Cu4GeS4 (space group P21/c, monoclinic) was studied in r²SCAN shifted to the HSE06 gap, where its long-wavelength refractive index equals 2.92, its electronic dielectric constant equals 8.52, its refractive index n (λ = 589 nm) equals 3.24, its zero-frequency electronic birefringence Δn(0) equals 0.044, its double refraction for 589 nm light equals 0.137 and its E_onset (direct absorption, α = 1/μm) equals 1.45 eV. Within r²SCAN+rVV10, ReBrCl6 (space group C2/c, monoclinic) is found to have an absolute value of eQV_zz/h at the bromine nucleus of 961 MHz and a highest zero-field quadrupole resonance frequency of the Br nuclei of 481 MHz.